Computed values

We ran r²SCAN on the neutral point defect V$_{Ag}$ in AgSbF$_{6}$ (Ia-3, No. 206) (Ag-rich limit) and found that its unrelaxed formation energy is 2.19 eV and its change of net moment is 1 μB.

When the neutral point defect V$_{Se}$ in BaAgSeF (P4/nmm, No. 129) (Se-rich limit) is calculated with r²SCAN, the unrelaxed formation energy is 3.20 eV and the change of net moment is 0.0 μB.

When the neutral point defect V$_{Co}$ in Y$_{2}$CoIn$_{8}$ (P4/mmm, No. 123) (Co-rich limit) is calculated with r²SCAN, the unrelaxed formation energy is 0.32 eV and the change of net moment is 0.4 μB.

When a neutral Nb vacancy in fergusonite LuNbO4 (C2/c) (Nb-rich) is calculated with r²SCAN (remark: ends as O on Nb's site beside a vacancy of O), the unrelaxed formation energy is 18.30 eV and the change of net moment is 1 μB.

When a neutral Sr vacancy in Sr5Ge3 (I4/mcm) (site 4c at 0 0 0, Sr-rich) is calculated with r²SCAN, the unrelaxed formation energy is 2.34 eV.

We ran r²SCAN on the neutral point defect V$_{Mo}$ in Mo$_{15}$Se$_{19}$ (R-3c, No. 167) (Wyckoff position 36f (0.01, 0.16, 0.71), in the Mo-rich limit) and found that its unrelaxed formation energy is 2.66 eV and its change of net moment is 0.0 μB.

We ran r²SCAN on the neutral point defect Vac$_{V}$ in NbVP (Pnma, No. 62) (V-rich limit) and found that its unrelaxed formation energy is 1.62 eV and its change of net moment is 0.0 μB.

When a neutral Ti vacancy in SrTi(PO4)2 (C2/c) (Ti-rich) is calculated with r²SCAN, the unrelaxed formation energy is 18.09 eV and the change of net moment is 2 μB.

We ran r²SCAN on a neutral Ga vacancy in Y3Ga5O12 (Ia-3d) (site 24d at 0.38 0 0.25, Ga-rich) and found that its unrelaxed formation energy is 10.01 eV and its change of net moment is 1 μB.

When the neutral point defect Vac$_{V}$ in L12 VRh$_{3}$ (V-rich limit) is calculated with r²SCAN, the unrelaxed formation energy is 3.23 eV and the change of net moment is 0.0 μB.

We ran r²SCAN on the neutral point defect V$_{O}$ in ordered Ga$_{1.5}$Al$_{0.5}$O$_{3}$ (R-3, No. 148) (Wyckoff position 18f (0.0, 0.3, 0.38), in the O-rich limit) and found that its unrelaxed formation energy is 5.96 eV and its change of net moment is 0.0 μB.

When a neutral Y vacancy in Y3ScO6 (R-3) (Y-rich) is calculated with r²SCAN, the unrelaxed formation energy is 15.59 eV and the change of net moment is 1 μB.